Computed values

Compound  Symmetry  Functional  Remark  E_form [eV per atom]  experiment
NbPt  P2/m  BEEF-vdW  doubtful: it includes the strain energy of another functional's geometry  -0.61  -
NpMgTlCl₆  P3̄1c, trigonal  r²SCAN+U  -  -2.03  -
PoTeSe₄  P2/m, monoclinic  PBEsol+D3(BJ)+SOC  doubtful: it includes the strain energy of another functional's geometry  0.00  -
Mo₂Al₂CrC₅  R3m, rhombohedral  GGA-PBEsol  -  0.18  -
Ir₄ZrHf₃Ca₂  C222, orthorhombic  r²SCAN+SOC  -  -0.82  -
PdMgCsCl₆  C2, monoclinic  r²SCAN+rVV10  -  -1.55  -
CsScGeS3  P21/m  r²SCAN+rVV10  -  -1.49  -
SrSi₂S₅  R3̄c, rhombohedral  r²SCAN  -  -1.23  -
CsGeBi  Pnma, orthorhombic  r²SCAN  -  -0.30  -
Ga₂Rh₃Ni₃  Pmmm, orthorhombic  r²SCAN  -  -0.32  -
LaYC2  Pmn21  r²SCAN  -  -0.32  -
Mo2NbSe2Te4  P3m1  DFT-LDA  doubtful: it includes the strain energy of another functional's geometry  -0.45  -
ZnCa₃  Pnma, orthorhombic  r²SCAN  -  -0.12  -
niobium monosulfide  Fm3̄m, cubic  HSE  doubtful: it includes the strain energy of another functional's geometry  -0.51  -
BiLa₅As₄  I4/mmm, tetragonal  r²SCAN+rVV10  -  -1.69  -
MgCaS₂  R3̄m, rhombohedral  r²SCAN  -  -2.04  -
ε-Ag3Sn  Pmmn  GGA-PBEsol  -  -0.05  formation enthalpy = -16.8 kJ/mol (298 K)
ScAgAl  P-62m  r²SCAN  -  -0.38  -
GaInAsSb  Pmmm, orthorhombic  GGA-PBEsol  -  0.15  -
cubic strontium fluoride  Fm3̄m, cubic  optB86b-vdW  -  -4.10  formation enthalpy = -1216.3 kJ/mol (298 K)
copper molybdate-III  -  r²SCAN  -  -1.65  formation enthalpy = -225 kcal/mol (298 K)
Bi₂SrLi₂  P4/nmm, tetragonal  r²SCAN+rVV10  -  -0.77  -
Ga₅IrRu₄  P4/mmm, tetragonal  r²SCAN  -  -0.37  -
Ni₂PaDyB₈  Imm2, orthorhombic  r²SCAN  -  -0.64  -